Li$_2$NiFe$_2$O$_5$ (Cmcm)
functional: r2SCAN+U
unit cell volume: 352.0 Å³
number of formula units Z: 4

CuHfTaTe$_5$ (P2$_1$/m)
functional: r2SCAN+rVV10
unit cell volume: 896.3 Å³
number of formula units Z: 4

Cu$_6$InO$_8$ (Fm$\bar{3}$m)
functional: r2SCAN
unit cell volume (Z = 4): 764.4 Å³
volume per atom: 12.74 Å³

La$_2$NiGa$_7$ (I4$_1$md)
functional: r2SCAN
unit cell volume: 777.6 Å³
number of formula units Z: 4
volume per atom: 19.44 Å³

RbLiMgO2 (C2/m)
functional: r2SCAN
unit cell volume: 277.8 Å³
number of formula units Z: 4
volume per atom: 13.89 Å³

CoVO$_4$ (C2/m)
functional: PBEsol
unit cell volume (Z = 4): 250.6 Å³
volume per atom: 10.44 Å³

VO (Cmcm)
functional: r2SCAN+U
unit cell volume (32 atoms): 320.0 Å³
volume per atom: 10.00 Å³

RbLiIrCl$_6$ (P312)
functional: PET-OMat-S (machine-learned potential)
unit cell volume (Z = 1): 265.0 Å³
volume per atom: 29.44 Å³

Mg3BeC8 (Immm)
functional: rVV10
unit cell volume: 291.6 Å³
number of atoms in the cell: 24
volume per atom: 12.15 Å³

BaSr$_2$PdO$_5$ (Immm)
functional: r2SCAN
unit cell volume: 276.0 Å³
number of formula units Z: 2

Cu$_4$SnAs$_4$P$_6$ (R3m)
functional: r2SCAN
unit cell volume (hexagonal axes): 914.4 Å³
number of atoms in the cell: 45

ScZr$_2$MgN (P4/mmm)
functional: PBEsol
unit cell volume (5 atoms): 89.29 Å³